DFT results

BaCuOsO5 (C2/c) by r2SCAN => first-neighbor distance r(Os–O) 1.88 Å, first-neighbor distance r(Cu–O) 1.92 Å, first-neighbor distance r(Ba–O) 2.62 Å
Ni2P3O10 (P21/m) by r²SCAN+U => first-neighbor distance r(P–O) 1.49 Å, first-neighbor distance r(Ni–O) 1.98 Å
Mn4LiO8 (#19) by r²SCAN+U => first-neighbor distance r(Mn–O) 1.84 Å, first-neighbor distance r(Li–O) 1.93 Å
LaGaSnGe (Pmmm) by r2SCAN => first-neighbor distance r(Ga–Sn) 3.19 Å, first-neighbor distance r(La–Ge) 3.19 Å
NiSc4Si8 (#25) by r2SCAN => first-neighbor distance r(Ni–Si) 2.20 Å, d_NN(Si–Si) 2.35 Å, first-neighbor distance r(Sc–Si) 2.75 Å
ErPmNa2Te4 (#10) by r²SCAN+rVV10 => first-neighbor distance r(Er–Te) 3.07 Å, first-neighbor distance r(Pm–Te) 3.14 Å, first-neighbor distance r(Na–Te) 3.18 Å
C9H10AgNO3 (#4) by r²SCAN+rVV10 => first-neighbor distance r(O–H) 0.98 Å, first-neighbor distance r(N–H) 1.02 Å, first-neighbor distance r(C–H) 1.09 Å, first-neighbor distance r(C–O) 1.25 Å, d_NN(C–C) 1.39 Å, first-neighbor distance r(Ag–O) 2.15 Å
VRbOBr4 (#5) by r²SCAN+rVV10 => first-neighbor distance r(V–O) 1.57 Å, first-neighbor distance r(V–Br) 2.42 Å, first-neighbor distance r(Rb–Br) 3.41 Å
C13H14ClN3O3Pt (P-1) by r²SCAN+rVV10 => first-neighbor distance r(H–O) 0.97 Å, first-neighbor distance r(N–H) 1.04 Å, first-neighbor distance r(H–C) 1.08 Å, first-neighbor distance r(N–C) 1.30 Å, first-neighbor distance r(C–O) 1.33 Å, d_NN(C–C) 1.37 Å
MnCe2Li3Se6 (#12) by r2SCAN => first-neighbor distance r(Li–Se) 2.78 Å, first-neighbor distance r(Mn–Se) 2.78 Å, first-neighbor distance r(Ce–Se) 2.89 Å
PbCa2NaCl8 (#10) by r²SCAN+rVV10 => first-neighbor distance r(Ca–Cl) 2.68 Å, first-neighbor distance r(Pb–Cl) 2.69 Å, first-neighbor distance r(Na–Cl) 2.73 Å
Y3Ba2S6 (#12) by r²SCAN+rVV10 => first-neighbor distance r(Y–S) 2.76 Å, first-neighbor distance r(Ba–S) 3.12 Å
Cr2Ti3NbP6O24 (#1) by r²SCAN+U => first-neighbor distance r(P–O) 1.50 Å, first-neighbor distance r(Nb–O) 1.92 Å, first-neighbor distance r(Ti–O) 1.96 Å, first-neighbor distance r(Cr–O) 2.10 Å
TlGd2 (#194) by r2SCAN => first-neighbor distance r(Gd–Tl) 3.15 Å, d_NN(Gd–Gd) 3.38 Å
Pt5NiMn2 (#55) by r2SCAN => first-neighbor distance r(Mn–Pt) 2.67 Å, first-neighbor distance r(Ni–Pt) 2.67 Å
Mg11La (#141) by r2SCAN => d_NN(Mg–Mg) 2.99 Å, first-neighbor distance r(La–Mg) 3.76 Å
Ga3O3N (#6) by r2SCAN => first-neighbor distance r(Ga–N) 1.82 Å, first-neighbor distance r(Ga–O) 1.84 Å
Zn3Pt4Sc (#139) by r2SCAN => first-neighbor distance r(Pt–Zn) 2.65 Å, first-neighbor distance r(Sc–Pt) 2.76 Å
Cs2Rb2RuO4 (C2/m) by r2SCAN => first-neighbor distance r(Ru–O) 1.90 Å, first-neighbor distance r(Rb–O) 2.74 Å, first-neighbor distance r(Cs–O) 2.99 Å
CuGd3SiS7 (#173) by r2SCAN => first-neighbor distance r(Si–S) 2.10 Å, first-neighbor distance r(Cu–S) 2.23 Å, first-neighbor distance r(Gd–S) 2.79 Å
Bi4PdO7 (C2/m) by r2SCAN => first-neighbor distance r(Pd–O) 2.00 Å, first-neighbor distance r(Bi–O) 2.14 Å
Ga8CoSc2 (#123) by r2SCAN => first-neighbor distance r(Co–Ga) 2.42 Å, d_NN(Ga–Ga) 2.58 Å, first-neighbor distance r(Sc–Ga) 2.86 Å
NiCoLa3 (#12) by r2SCAN => first-neighbor distance r(La–Co) 2.61 Å, first-neighbor distance r(Co–Ni) 2.77 Å, first-neighbor distance r(La–Ni) 2.84 Å
La3CSe2 (#70) by r²SCAN+rVV10 => first-neighbor distance r(La–C) 2.72 Å, first-neighbor distance r(La–Se) 2.98 Å
Au10LaSr (#47) by r2SCAN => d_NN(Au–Au) 2.78 Å, first-neighbor distance r(La–Au) 3.23 Å, first-neighbor distance r(Sr–Au) 3.25 Å
YCuAg (P21/c) by r2SCAN => d_NN(Cu–Cu) 2.41 Å, first-neighbor distance r(Cu–Ag) 2.59 Å, first-neighbor distance r(Y–Cu) 2.89 Å
NiVCaAs2 (#119) by r2SCAN => first-neighbor distance r(Ni–As) 2.40 Å, first-neighbor distance r(V–As) 2.40 Å, first-neighbor distance r(Ca–As) 3.20 Å
Zn4PdLa2Ge3 (#115) by r2SCAN => first-neighbor distance r(Zn–Ge) 2.48 Å, first-neighbor distance r(Pd–Zn) 2.53 Å, first-neighbor distance r(La–Ge) 3.27 Å
Cu3AgO4 (#84) by r²SCAN+U => first-neighbor distance r(Cu–O) 1.94 Å, first-neighbor distance r(Ag–O) 2.18 Å
AlYbCsTe3 (#63) by r²SCAN+rVV10 => first-neighbor distance r(Al–Te) 2.59 Å, first-neighbor distance r(Yb–Te) 3.09 Å, first-neighbor distance r(Cs–Te) 3.83 Å
Ce3NaRb4S8 (#166) by r²SCAN+rVV10 => first-neighbor distance r(Ce–S) 2.76 Å, first-neighbor distance r(Na–S) 2.92 Å, first-neighbor distance r(Rb–S) 3.25 Å
TaKH2Cl8 (#2) by r²SCAN+rVV10 => first-neighbor distance r(H–Cl) 1.31 Å, first-neighbor distance r(Ta–Cl) 2.35 Å, first-neighbor distance r(K–Cl) 3.11 Å